Simulation summary

Crystal, Space group, Functional, Remark, Result
In₃ThI₇ (indium thorium iodide), "Cm, #8", r2SCAN+rVV10, -, cell volume V 936.1 Å³; number of formula units Z 2
Ge₃O₄, "Pbam, #55", r²SCAN, -, volume of the unit cell (Z = 2) 181.0 Å³; volume per atom 12.93 Å³
ordered Cd₀.₂₅Hg₀.₂₅Zn₀.₅S, "P1, #1", PET-OMat-S (machine-learned potential), -, unit cell volume 371.0 Å³; number of atoms in the cell 16
Ga₂MnS₂Se₂, "P1, #1", HSE06, -, unit cell volume (7 atoms) 167.7 Å³
LiAuC₂ (lithium gold carbide), "P6̄m2, #187", PBEsol, doubtful, unit cell volume (Z = 1) 63.25 Å³
BiAsSe₄, "I4₁/a, #88", PBE, -, volume of the unit cell 678.8 Å³; number of formula units Z 4
LaNb2Ru3, P4/mmm, r²SCAN, -, unit-cell volume 107.9 Å³; number of atoms in the cell 6
Os, P63/mmc, MACE-MPA-0 (machine-learned potential), -, volume of the unit cell 28.48 Å³; number of atoms in the cell 2